Simulation summary

Formula & Space group & Method & Result \\
\hline
antiperovskite Ca3PbN & - & PBEsol & volume of the conventional unit cell 115.1 Å³; number of formula units Z 1 \\
Cu6Ge & R-3m & GFN1-xTB (tight binding) & volume of the conventional unit cell (hexagonal axes) 305.9 Å³; number of formula units Z 3; volume per atom 14.56 Å³ \\
scandia & R3m & PBEsol & volume of the conventional unit cell (hexagonal axes, Z = 3) 181.0 Å³ \\
Cd4ZnTe5 & R3m & HSE06+D3 & volume of the conventional unit cell (hexagonal axes) 967.8 Å³; number of formula units Z 3 \\
Nb5Pd4P4 & I4/m & PBEsol & volume of the conventional unit cell (26 atoms) 381.9 Å³ \\
CsLaO2 & P6_3/mmc & MACE-MPA-0 (machine-learned potential) & volume of the conventional unit cell (8 atoms) 173.2 Å³ \\
Zr2SSeTe2 & Pm & r²SCAN+D3(BJ) & volume of the conventional unit cell (6 atoms) 165.6 Å³ \\
CsLiS & P2_13 & r2SCAN & volume of the conventional unit cell (12 atoms) 323.9 Å³ \\